DFT-HSE06 run on amorphous Si4O5N2, interstitial C, mean over sites (remark: this method missed its lab check in oxides; a learned potential made the glass; HSE06 spreads holes too much in silica; often inside a band) finished: vertical CTL (+1 → +2) vs. VBM = -0.36 eV, unrelaxed charge transition level, energy below E_CBM, +1 → +2 in the +1 geometry = 5.94 eV, vertical CTL (-1 → -2) vs. VBM = 6.19 eV, unrelaxed charge transition level, energy below E_CBM, -1 → -2 in the -1 geometry = -0.65 eV
DFT-HSE06 run on amorphous O62.5Al25Hf12.5, arsenic-for-hafnium substitution (As_Hf), mean over sites (remark: this method missed its lab check; a learned potential made the glass) finished: vertical CTL (+1 → 0) vs. VBM = 5.19 eV, unrelaxed charge transition level, energy below E_CBM, +1 → 0 in the +1 geometry = 0.54 eV, vertical CTL (0 → +1) vs. VBM = 0.84 eV, unrelaxed charge transition level, energy below E_CBM, 0 → +1 in the 0 geometry = 4.89 eV, vertical CTL (0 → -1) vs. VBM = 3.87 eV, unrelaxed charge transition level, energy below E_CBM, 0 → -1 in the 0 geometry = 1.86 eV
DFT-HSE06 run on amorphous O60Y40, strontium-for-yttrium substitution (Sr_Y), mean over sites (remark: this method missed its lab check; a learned potential made the glass) finished: vertical CTL (0 → -1) vs. VBM = 2.84 eV, unrelaxed charge transition level, energy below E_CBM, 0 → -1 in the 0 geometry = 2.38 eV
DFT-HSE06 run on amorphous O75W25, oxygen self-interstitial (O_i), mean over sites (remark: this method missed its lab check; a learned potential made the glass; only 3 of 6 sites gave a value) finished: vertical CTL (-2 → -1) vs. VBM = 0.28 eV, unrelaxed charge transition level, energy below E_CBM, -2 → -1 in the -2 geometry = 3.42 eV
DFT-HSE06 run on amorphous O60Al40, platinum-for-aluminum substitution (Pt_Al), mean over sites (remark: this method missed its lab check; a learned potential made the glass) finished: vertical CTL (+1 → 0) vs. VBM = 3.78 eV, unrelaxed charge transition level, energy below E_CBM, +1 → 0 in the +1 geometry = 1.69 eV, vertical CTL (0 → +1) vs. VBM = 0.11 eV, unrelaxed charge transition level, energy below E_CBM, 0 → +1 in the 0 geometry = 5.36 eV, vertical CTL (0 → -1) vs. VBM = 4.11 eV, unrelaxed charge transition level, energy below E_CBM, 0 → -1 in the 0 geometry = 1.35 eV
DFT-HSE06 run on amorphous O66.67Te33.33, oxygen self-interstitial (O_i), mean over sites (remark: this method missed its lab check; a learned potential made the glass) finished: vertical CTL (+1 → 0) vs. VBM = 2.39 eV, unrelaxed charge transition level, energy below E_CBM, +1 → 0 in the +1 geometry = 1.53 eV, vertical CTL (0 → -1) vs. VBM = 3.75 eV, unrelaxed charge transition level, energy below E_CBM, 0 → -1 in the 0 geometry = 0.17 eV, vertical CTL (-1 → 0) vs. VBM = 0.31 eV, unrelaxed charge transition level, energy below E_CBM, -1 → 0 in the -1 geometry = 3.62 eV
DFT-HSE06 run on amorphous O60La20Al20, chlorine-for-oxygen substitution (Cl_O), mean over sites (remark: this method missed its lab check; a learned potential made the glass; only 1 of 6 sites gave a value) finished: vertical CTL (0 → -1) vs. VBM = 5.46 eV, unrelaxed charge transition level, energy below E_CBM, 0 → -1 in the 0 geometry = -0.26 eV
DFT-HSE06 run on amorphous O71.43Ta28.57, gold interstitial (Au_i), mean over sites (remark: this method missed its lab check; a learned potential made the glass) finished: vertical CTL (+3 → +2) vs. VBM = 3.45 eV, unrelaxed charge transition level, energy below E_CBM, +3 → +2 in the +3 geometry = 1.43 eV, vertical CTL (+2 → +1) vs. VBM = 3.03 eV, unrelaxed charge transition level, energy below E_CBM, +2 → +1 in the +2 geometry = 1.86 eV, vertical CTL (+1 → +2) vs. VBM = 0.17 eV, unrelaxed charge transition level, energy below E_CBM, +1 → +2 in the +1 geometry = 4.72 eV
DFT-HSE06 run on amorphous O66.67Ti33.33, chromium-for-titanium substitution (Cr_Ti), mean over sites (remark: this method missed its lab check; a learned potential made the glass) finished: vertical CTL (0 → +1) vs. VBM = 0.41 eV, unrelaxed charge transition level, energy below E_CBM, 0 → +1 in the 0 geometry = 3.83 eV, vertical CTL (0 → -1) vs. VBM = 3.38 eV, unrelaxed charge transition level, energy below E_CBM, 0 → -1 in the 0 geometry = 0.86 eV, vertical CTL (-1 → 0) vs. VBM = 0.84 eV, unrelaxed charge transition level, energy below E_CBM, -1 → 0 in the -1 geometry = 3.40 eV
DFT-HSE06 run on amorphous O66.67Si33.33, hafnium-for-silicon substitution (Hf_Si), mean over sites (remark: this method missed its lab check; a learned potential made the glass; HSE06 spreads holes too much in silica; only 1 of 6 sites gave a value) finished: vertical CTL (0 → -1) vs. VBM = 8.26 eV, unrelaxed charge transition level, energy below E_CBM, 0 → -1 in the 0 geometry = -0.78 eV
DFT-HSE06 run on amorphous Si40N40O20, hafnium-for-silicon substitution (Hf_Si), mean over sites (remark: this method missed its lab check in oxides; a learned potential made the glass) finished: vertical CTL (-1 → 0) vs. VBM = 2.51 eV, unrelaxed charge transition level, energy below E_CBM, -1 → 0 in the -1 geometry = 2.07 eV
DFT-HSE06 run on amorphous AlN, Au on Al's site, mean over sites (remark: this method missed its lab check in oxides; a learned potential made the glass; only 3 of 6 sites gave a value; often inside a band) finished: vertical CTL (0 → +1) vs. VBM = -0.19 eV, unrelaxed charge transition level, energy below E_CBM, 0 → +1 in the 0 geometry = 3.79 eV
DFT-HSE06 run on amorphous Si3N4, interstitial H, mean over sites (remark: this method missed its lab check in oxides; a learned potential made the glass; only 1 of 12 sites gave a value) finished: vertical CTL (-1 → 0) vs. VBM = 0.01 eV, unrelaxed charge transition level, energy below E_CBM, -1 → 0 in the -1 geometry = 3.91 eV
DFT-HSE06 run on amorphous GeO2, C on Ge's site, mean over sites (remark: this method missed its lab check; a learned potential made the glass) finished: vertical CTL (+1 → 0) vs. VBM = 3.30 eV, unrelaxed charge transition level, energy below E_CBM, +1 → 0 in the +1 geometry = 1.89 eV
DFT-HSE06 run on amorphous O66.67Hf33.33, oxygen-site vacancy (V_O), mean over sites (remark: this method missed its lab check; a learned potential made the glass; only 3 of 12 sites gave a value) finished: vertical CTL (+2 → +1) vs. VBM = 5.38 eV, unrelaxed charge transition level, energy below E_CBM, +2 → +1 in the +2 geometry = 0.20 eV
DFT-HSE06 run on amorphous O60In40, nickel-for-indium substitution (Ni_In), mean over sites (remark: this method missed its lab check; a learned potential made the glass; often inside a band) finished: vertical CTL (0 → -1) vs. VBM = 2.53 eV, unrelaxed charge transition level, energy below E_CBM, 0 → -1 in the 0 geometry = -0.38 eV
DFT-HSE06 run on amorphous O60Ga40, tellurium-for-gallium substitution (Te_Ga), mean over sites (remark: this method missed its lab check; a learned potential made the glass; often inside a band) finished: vertical CTL (+1 → +2) vs. VBM = -0.06 eV, unrelaxed charge transition level, energy below E_CBM, +1 → +2 in the +1 geometry = 3.79 eV
DFT-HSE06 run on amorphous InGaZnO4, Mn on Ga's site, mean over sites (remark: this method missed its lab check; a learned potential made the glass) finished: vertical CTL (+1 → 0) vs. VBM = 2.68 eV, unrelaxed charge transition level, energy below E_CBM, +1 → 0 in the +1 geometry = 0.05 eV, vertical CTL (0 → +1) vs. VBM = 0.10 eV, unrelaxed charge transition level, energy below E_CBM, 0 → +1 in the 0 geometry = 2.59 eV
DFT-HSE06 run on amorphous O60Sr20Ti20, chlorine interstitial (Cl_i), mean over sites (remark: this method missed its lab check; a learned potential made the glass; only 2 of 6 sites gave a value) finished: vertical CTL (0 → +1) vs. VBM = -0.35 eV, unrelaxed charge transition level, energy below E_CBM, 0 → +1 in the 0 geometry = 5.17 eV